Simulation summary

r2SCAN gives W3CrO12 (space group Cm) (at 20 GPa) (remark: doubtful) a CBM effective mass of 1.35 m₀.
PET-MAD-S 1.6 (machine-learned potential) gives Ca4P2BrI (space group R-3m) a volume per atom of 29 Å³/atom.
LAK gives Ti2Pb2O5 (space group P4/mmm, No. 123) a volume per atom of 14 Å³/atom.
r2SCAN+rVV10 predicts that Pm-3m PaIr3(110) on Pnma LaFeO3(100) (remark: this method failed a lab check: work of separation) has an ideal work of separation of 2.81 J/m2.